Calculated properties

Q: What does r²SCAN+rVV10 give for the sodium tantalum bromide NaTaBr6 [R-3, rhombohedral]?
A: The theoretical SOC-corrected minimum direct gap is 2.05 eV.

Task: estimate the r²SCAN+rVV10 result for C2H6AuO2PS2 [P-1].
Answer: theoretical SOC-corrected minimum direct gap 2.52 eV

Task: estimate the r²SCAN+rVV10 result for NaInSn2I6 [R3].
Answer: theoretical SOC-corrected minimum direct gap 1.12 eV

Q: What does r²SCAN+rVV10 give for the titanium tin selenide TiSn2Se6 [C2/m, monoclinic]?
A: The theoretical SOC-corrected minimum direct gap is 0.51 eV.

Task: estimate the r²SCAN+rVV10 result for K2MgTe2 [Ibam].
Answer: theoretical SOC-corrected minimum direct gap 2.91 eV

Task: estimate the r2SCAN meta-GGA result for the zinc tantalum oxide ZnTaO3 [P-1, triclinic].
Answer: theoretical SOC-corrected minimum direct gap 2.38 eV

Task: estimate the r²SCAN+rVV10 result for IrPCl2 [P3m1].
Answer: theoretical SOC-corrected minimum direct gap 2.52 eV

Task: estimate the r²SCAN+rVV10 result for ordered Hg0.5Zn0.5Se [Pmn2_1, orthorhombic].
Answer: theoretical SOC-corrected minimum direct gap 0.28 eV

Q: What does r²SCAN+rVV10 give for the rubidium cadmium tin bromide Rb2CdSnBr6 [R-3, rhombohedral]?
A: The theoretical SOC-corrected minimum direct gap is 2.44 eV.

Q: What does r²SCAN+rVV10 give for the mercury tin selenide Hg2SnSe4 [I-42m, tetragonal]?
A: The theoretical SOC-corrected minimum direct gap is 0.51 eV.

Task: estimate the r²SCAN+rVV10 result for Al2GeTe4 [I-4].
Answer: theoretical SOC-corrected minimum direct gap 1.53 eV

Task: estimate the r2SCAN meta-GGA result for the radium indium molybdenum oxide Ra3In2MoO9 [P-3m1, trigonal].
Answer: theoretical SOC-corrected minimum direct gap 2.06 eV